According to r²SCAN, NbTi$_4$N$_5$ (#87) has a net magnetic moment of 0.00 μB per formula unit.
According to r²SCAN, CrH$_2$ (#62) has a net magnetic moment of 0.00 μB per formula unit.
According to PBEsol+SOC, Ce2FeO4 (I4/mmm) (remark: another spin order may be lower) has a net magnetic moment of 3.54 μB per formula unit.
At the r²SCAN+D4 level, CN$_2$S$_2$Cl (#14) shows a net magnetic moment of 0.00 μB per formula unit.
At the GGA-PBEsol level, FeIr (#166) shows a net magnetic moment of 0.00 μB per formula unit.
According to PBE0, BiAlB$_2$O$_6$ (#148) has a net magnetic moment of 0.00 μB per formula unit.
At the HSEsol level, LuRb$_2$CsTe$_3$ (#12) shows a net magnetic moment of 0.00 μB per formula unit.
According to HSE, ZnMg$_3$S$_4$ (#156) has a net magnetic moment of 0.00 μB per formula unit.
According to r²SCAN, IrRuO$_3$ (#14) has a net magnetic moment of 0.00 μB per formula unit.
According to r²SCAN, Sc$_4$Ca$_6$Li$_2$O$_{11}$ (#47) (remark: the magnetic order is undecided) has a net magnetic moment of 1.86 μB per formula unit.
According to HSE, Cs$_2$O (#166) has a net magnetic moment of 0.00 μB per formula unit.
At the HSE level, Co$_2$PtNi$_5$ (#139) (remark: doubtful: the cell isn't fully relaxed; another spin order may be lower) shows a net magnetic moment of 9.37 μB per formula unit.
At the r²SCAN level, LaK$_2$Sb$_3$O$_{10}$ (#141) shows a net magnetic moment of 0.00 μB per formula unit.
According to r²SCAN, Co$_2$AsP (#26) has a net magnetic moment of 0.61 μB per formula unit.
At the r²SCAN level, PrLaC$_4$ (#123) (remark: 4f moments left out) shows a net magnetic moment of 0.00 μB per formula unit.
According to r²SCAN+rVV10, BiAgSCl$_2$ (#63) has a net magnetic moment of 0.00 μB per formula unit.
According to r²SCAN+U, CoICl (#24) has a net magnetic moment of 0.00 μB per formula unit.
According to WC, Ir$_3$Gd (#221) (remark: other calculations of this phase find no net moment) has a net magnetic moment of 6.81 μB per formula unit.
According to r²SCAN+D4, P$_4$O$_8$ (#15) has a net magnetic moment of 0.00 μB per formula unit.
According to EV93, Ta2NbCo2Mo4 (C2/m) (remark: another spin order may be lower) has a net magnetic moment of 2.97 μB per formula unit.
At the r²SCAN level, WVN$_3$ (#29) shows a net magnetic moment of 0.00 μB per formula unit.
According to r²SCAN, NiCoCa (#74) has a net magnetic moment of 1.73 μB per formula unit.
According to r²SCAN+rVV10, TlAlSe3 (Cc) has a net magnetic moment of 0.00 μB per formula unit.
At the r²SCAN level, Rb6IrF12 (R-3) shows a net magnetic moment of 3.00 μB per formula unit.